Computed values

DFT-r2SCAN gives hexagonal K$_7$Cs$_6$ (P6$_3$/mmc) (remark: metallic, and in good metals electrons carry most of the heat) a bulk over shear modulus of 1.96, a longitudinal sound speed of 1.74 km/s, a transverse sound speed of 0.96 km/s, a mean sound speed of 1.07 km/s, a Debye temperature of 69 K and a minimum lattice thermal conductivity of 0.10 W/(m K).
DFT-r2SCAN predicts that hexagonal Ru$_2$NdBa$_3$O$_9$ (P6$_3$/m) has a bulk modulus of 123 GPa.
DFT-r2SCAN gives amorphous ScTaO$_4$ on top of SiGe (remark: a learned potential made the glass; this method failed its lab check) an insulator density of 5.611 g/cm³ and an insulator's optical permittivity of 3.879.
DFT-HSE06 predicts that LaNi4Zn (Cmmm) has a lowest optical phonon at the zone centre (negative if imaginary) of 86.36 cm⁻¹.
HSE06+SOC predicts that monoclinic Ge$_7$Si$_9$ (Pm) has a undoped Seebeck coefficient (best conducting, 600 K) of 131 μV/K, a undoped Seebeck coefficient (best conducting, 900 K) of 74 μV/K, a undoped Seebeck coefficient (second, 600 K) of -105 μV/K, a undoped Seebeck coefficient (second, 900 K) of -39 μV/K, a undoped Seebeck coefficient (third, 600 K) of -163 μV/K and a undoped Seebeck coefficient (third, 900 K) of -82 μV/K.
r2SCAN+rVV10 gives monoclinic C$_5$H$_7$BClNO$_2$ (Pc) a distance to the next valence band of 0.00 eV.
DFT-r2SCAN gives tetragonal AgBa$_2$NaO$_4$ (P4/mmm) (at a temperature of 600 K) a median free path (heat carriers) of 6.6 nm, a median speed (heat carriers) of 2.5 km/s and a median lifetime (heat carriers) of 2.9 ps.
DFT-PBEsol predicts that CsPbBr3 (R-3c) (remark: without LO-TO splitting) has a highest zone-center phonon of 157 cm⁻¹.
r2SCAN+rVV10 with HSE06 band edges predicts that monolayer WSSe (S side down) on V(110) (remark: this method failed a lab check: a barrier's change between two contacts, against spectra) has an electron barrier of 0.743 eV and a hole barrier of 1.187 eV.
DFT-r2SCAN gives orthorhombic CuHPO$_3$·2H$_2$O (P2$_1$2$_1$2$_1$) an electrons per atom (filled shells, O 2p) of 5.1 and a band centre from the valence band top (filled shells, O 2p) of -4.00 eV.
HSE06+SOC gives tetragonal In$_5$AgTe$_8$ (P$\bar{4}$2m) a undoped conductivity over relaxation time (600 K) of 0.00042 ×10¹⁸ per Ω m s and a undoped conductivity over relaxation time (900 K) of 0.018 ×10¹⁸ per Ω m s.
r2SCAN+rVV10 shifted to the HSE06 gap gives rhombohedral NpCe$_3$Rb$_4$S$_8$ (R$\bar{3}$m) a refractive index at long wavelengths of 2.13, an electronic permittivity of 4.55, a refractive index at 589 nm of 2.33, a birefringence at long wavelengths of 0.170, a birefringence at 589 nm of 0.311 and an onset of direct absorption at 1 per μm of 2.14 eV.
DFT-r2SCAN predicts that CeNi2Zn (P63/mmc) has a largest atomic moment of 0.90 μB, a magnetisation of 0.00 T, a size of the spin polarisation at Fermi level of 0.00 % and a lead of parallel spins over the best other order of -5 meV per magnetic atom.
DFT-r2SCAN predicts that orthorhombic U$_2$NiLiS$_5$ (Cmc2$_1$) has a volume of 18.9 Å³ per atom.
r2SCAN+rVV10 gives CuCrS2 (P21/m) a shear modulus of 43 GPa and a Young's modulus of 108 GPa.
DFT-r2SCAN predicts that β-Ga2O3 (C2/m) (+1% uniaxial strain along [010]) has a lowest optical phonon at the zone centre (negative if imaginary) of 110.7 cm⁻¹, a mean lattice thermal conductivity at 300 K of 16.33 W/(m K) and a mean lattice thermal conductivity at 300 K with a single isotope of each element of 16.48 W/(m K). Experimentally, unstrained Ga2O3 (β, C2/m) has a thermal conductivity of 21 W/(m K).
DFT-r2SCAN gives tetragonal SnPd$_9$Hf$_2$ (P4/mmm) a states at Fermi level with spin-orbit coupling of 0.17 per eV per atom.
HSE06+SOC gives electrons in hexagonal GeSb2Te4 (R-3m) a Seebeck coefficient at 300 K (doping 1e+18 per cm³) of -280 μV/K, a Seebeck coefficient at 300 K (doping 1e+19 per cm³) of -154 μV/K and a Seebeck coefficient at 300 K (doping 1e+21 per cm³) of -67 μV/K.
DFT-r2SCAN predicts that cubic NiV$_6$P (Pm$\bar{3}$) has a lattice constant a of 4.632 Å, a density of 6.607 g/cm³ and a mean distance to the nearest neighbour of 2.380 Å.
DFT-r2SCAN predicts that hexagonal InWTiC (P6$_3$mc) has a theoretical band gap of 0.00 eV.
DFT-r2SCAN gives tetragonal Ni$_4$Y$_2$GeP$_3$ (P$\bar{4}$m2) a formation energy of -0.98 eV per atom.
r2SCAN with HSE06 band edges gives lithium incorporated on the zirconium sublattice (Li$_{Zr}$) in tetragonal ZrO$_2$ (zirconia) (P4$_2$/nmc) a unpaired electrons (charge +2) of 1, a unpaired electrons (charge -1) of 0.00 and a unpaired electrons (charge -3) of 0.00.
HSE06+SOC gives rhombohedral Bi$_4$Te$_3$Se$_3$ (R3m) a undoped conductivity over relaxation time (a, 300 K) of 0.10 ×10¹⁸ per Ω m s, a undoped conductivity over relaxation time (a, 600 K) of 1.1 ×10¹⁸ per Ω m s and a undoped conductivity over relaxation time (a, 900 K) of 3.0 ×10¹⁸ per Ω m s.
DFT-HSE06 gives a phosphorus vacancy (V$_{P}$) in β-zinc diphosphide (P2$_1$/c) (4e (0.38, 0.57, 0.72)) (remark: further charges may be stable) a zero phonon line (electron capture at charge +1) of 0.93 eV, a relaxation energy (electron capture at charge +1) of 0.12 eV, a mean phonon energy (electron capture at charge +1) of 41 meV, a lower bound on the Huang Rhys factor (electron capture at charge +1) of 2.9, a classical barrier to nonradiative capture (electron capture at charge +1) of 1.39 eV and an emission peak if radiative (electron capture at charge +1) of 0.81 eV.